Calculations on HgAs2S4 (space group C2, #5) with r²SCAN+rVV10, harmonic (remark: relaxed again to a volume 9% smaller than its try's) yield a lowest optical phonon at Γ (negative if imaginary) by r2SCAN of 55 cm⁻¹, a highest phonon at Γ without the LO shift by r2SCAN of 380 cm⁻¹, a lowest phonon among the waves that double the cell (negative if imaginary) by r2SCAN of 11 cm⁻¹, a most imaginary phonon (negative, or 0 if there is none) by r2SCAN of 0 cm⁻¹, a top of the phonon spectrum by r2SCAN of 398 cm⁻¹ and a mean phonon frequency by r2SCAN of 190 cm⁻¹.